Computed values

Task: estimate the r2SCAN and r2SCAN+rVV10 result for Zn3BeTe4 in P-43m (remark: signs depend on the cell's orientation).
Answer: ionic Pockels tensor component r41^ion -0.05 pm/V

Task: estimate the r²SCAN result for weberite-type Y₃TaO₇ in #20 (remark: signs depend on the cell's orientation).
Answer: ionic Pockels tensor component r41^ion 0.68 pm/V, ionic Pockels tensor component r63^ion -0.62 pm/V and ionic Pockels tensor component r52^ion -0.05 pm/V